Calculated properties

| formula | space group | method | result |
|---|---|---|---|
| GaRhSc2 | P4/mmm, tetragonal | r²SCAN | unit cell volume (4 atoms) 70.64 Å³ |
| AuPd2 | Immm, orthorhombic | GGA-PBEsol | unit cell volume (6 atoms) 92.00 Å³ |
| PtRb2S7 | P21/m, monoclinic | r2SCAN+rVV10 | cell volume 507.6 Å³; number of formula units Z 2 |
| YNiSe | Amm2, orthorhombic | r²SCAN | cell volume V 108.4 Å³; number of atoms in the cell 6; volume per atom 18.06 Å³ |
| CsLuZnTe3 | Cmcm | r²SCAN | unit cell volume 862.8 Å³; number of formula units Z 4 |
| AlMn2Ge | I4mm, tetragonal | r²SCAN | unit cell volume (Z = 2) 106.5 Å³ |
| AlMn3 | I4/mmm, tetragonal | r²SCAN | volume of the unit cell 107.2 Å³; number of formula units Z 2; volume per atom 13.40 Å³ |
| PtRuMoTa | Pmmm, orthorhombic | HSE | unit cell volume 60.65 Å³; number of atoms in the cell 4 |